| formula | symmetry | functional | field gradient Vzz (Si) [×10²¹ V/m²] | field gradient's asymmetry (Si) |
|---|---|---|---|---|
| Cu2Si | I4_1/amd | DFT (r2SCAN) | -0.32 | 0.74 |